[PET-MAD] hexagonal PtYP (space group No. 187), temperature: 1600: difference between the highest and lowest coefficients of linear thermal expansion along the lattice axes over 300–1600 K, from molecular dynamics with a universal machine-learning interatomic potential = 2.0 10⁻⁶/K